With r2SCAN, we obtain for Rb$_2$HPO$_4$·2H$_2$O in No. 14 a mean Bader basin volume (Rb) of 26.1 Å³, a mean Bader basin volume (H) of 1.6 Å³, a mean Bader basin volume (P) of 2.9 Å³ and a mean Bader basin volume (O) of 18.2 Å³.

With r2SCAN, we obtain for Cu$_3$Rh in No. 65 a mean Bader basin volume (Rh) of 15.1 Å³ and a mean Bader basin volume (Cu) of 11.2 Å³.